* IrPt4 (No. 166): r2SCAN reflectance (450 nm) 74 %, reflectance (550 nm) 77 %, reflectance (633 nm) 79 %, reflectance (650 nm) 79 %
* PrTbH2Cl4 (No. 187): r2SCAN+rVV10 nearest neighbours (Pr–H) 2.22 Å, nearest neighbours (Tb–H) 2.22 Å, nearest neighbours (Tb–Cl) 2.81 Å, nearest neighbours (Pr–Cl) 2.88 Å
* alpha-stannous oxide, temperature: 900, bands: hse06, carriers: electrons, doping: 19: AMSET without the carriers' screening of phonons (r2SCAN's bands fitted to HSE06's, with spin-orbit coupling) Seebeck coefficient with 10¹⁹ electrons per cm³ at 900 K by AMSET -327 μV/K, peak power factor with electrons at 900 K by AMSET 9.6 μW/(cm K²), peak power factor with electrons at 900 K by AMSET along the best axis 11.4 μW/(cm K²), ratio of the best axis's peak power factor with electrons at 900 K by AMSET to the worst axis's at that doping 1.8, peak figure of merit with electrons at 900 K for an assumed lattice 0.49
* perovskite calcium hafnium sulfide, for T = 600 K: r2SCAN lattice thermal conductivity (a) 1.3 W/(m K), lattice thermal conductivity (b) 1.4 W/(m K), lattice thermal conductivity (c) 1.2 W/(m K)
* Fe3VSe4 (No. 81): r2SCAN nearest neighbours (Fe–Se) 2.42 Å, nearest neighbours (V–Se) 2.42 Å
* magnesium cobalt sulfide (No. 227), for T = 300 K: r2SCAN frequency below which heat is carried (50%) 72 cm-1, frequency below which heat is carried (90%) 204 cm-1
* In7AlSb8 (No. 216): r2SCAN+SOC (remark: The undoped crystal's own electrons and holes change the coefficient by 10 μV/K or more up to 10¹⁸ per cm³ at 300 K, up to 10¹⁹ at 600 K and up to 10¹⁹ at 900 K, and the second set's often at heavier doping and lower temperature too. Those values, of which some even have their sign reversed, hang on the gap, and on giving electrons and holes the same relaxation time. r2SCAN usually makes a gap too narrow. HSE06 gives these bands a gap of 0.38 eV) undoped Seebeck coefficient (300 K) -174 μV/K, undoped Seebeck coefficient (600 K) -103 μV/K, undoped Seebeck coefficient (900 K) -92 μV/K
* AuIn5Se8 (No. 216): r2SCAN+rVV10 rms displacement along one axis at 298 K (Au) 0.208 Å, rms displacement along one axis at 298 K (In) 0.142 Å, rms displacement along one axis at 298 K (Se) 0.125 Å
* BaCaBiSbO6 (No. 146): MACE-MPA-0+D3(BJ) (machine-learned potential) formation energy -2.29 eV per atom
* a-Sn0.63Ga0.27Zn0.1Ox: r2SCAN+rVV10 (remark: a learned potential made the glass; this method failed its lab check; its conductivities tend to be low) Allen-Feldman thermal conductivity (100 K) 0.440 W/(m K), Allen-Feldman thermal conductivity (150 K) 0.587 W/(m K), Allen-Feldman thermal conductivity (200 K) 0.690 W/(m K), Allen-Feldman thermal conductivity (250 K) 0.762 W/(m K), Allen-Feldman thermal conductivity (400 K) 0.876 W/(m K), Allen-Feldman thermal conductivity (500 K) 0.911 W/(m K)
* Cs2VI5 (No. 42): r2SCAN+U+rVV10 sizes of spin moments (with spin-orbit coupling, V) 1.99 μB
* ZnS (F-43m), Cu migration by the vacancy mechanism, zinc-blende, on Zn's site, paired with a vacancy of Zn, charge -2, unpaired electrons: 1: r2SCAN migration barrier (in all three dimensions) 1.29 eV, top of the highest hop in which the guest moves 1.02 eV